Calculated properties

A Mn_Ga center in Lu3Ga5O12 garnet (site 24d at 0.38 0 0.25, in the growth that favours it most) was studied in r2SCAN with HSE06 band edges, where its defect formation energy ΔHD,q (q = +4, EF = EV) equals -3.93 eV, its defect formation energy ΔHD,q (q = +3, EF = EV) equals -3.94 eV, its defect formation energy ΔHD,q (q = +2, EF = EV) equals -3.58 eV, its defect formation energy ΔHD,q (q = +1, EF = EV) equals -1.67 eV and its defect formation energy ΔHD,q (q = -1, EF = EV) equals 4.29 eV.
Within r2SCAN with HSE06 band edges, a Li_i center in Ag4P2S7 in C2/c (in the growth that favours it most) (remark: further charges may be stable) is found to have a defect formation energy ΔHD,q (q = +1, EF = EV) of 0.04 eV.
Within r2SCAN with HSE06 band edges, a P_N center in Ta3N5 (tantalum(V) nitride) in Cmcm (site 8f at 0 0.31 0.07, in equilibrium with the phases into which the crystal would decompose) (remark: further charges may be stable) is found to have a defect formation energy ΔHD,q (q = +4, EF = EV) of -3.53 eV, a defect formation energy ΔHD,q (q = +3, EF = EV) of -1.68 eV and a defect formation energy ΔHD,q (q = 0, EF = EV) of 3.57 eV.
A V_Sb center in CdAlSbTe in R3m (in the growth that favours it most) was studied in r2SCAN+rVV10 with HSE06 band edges (remark: further charges may be stable), where its defect formation energy ΔHD,q (q = -3, EF = EV) equals 6.12 eV.